First-principles data

N4Nb3 (Pnnm, no. 58) / r2SCAN meta-GGA / conventional cell volume (Z = 2) 162.1 Å³
Au2GaInLa (P4/nmm, no. 129) / r2SCAN meta-GGA / conventional cell volume (10 atoms) 226.0 Å³
AlGa4Sb5 (I-4, no. 82) / PET-OMat-S (machine-learned potential) / conventional cell volume 601.3 Å³ / number of formula units Z 2
CdMgS2 (Cm, no. 8) / SOGGA / conventional cell volume 374.7 Å³ / number of atoms in the cell 16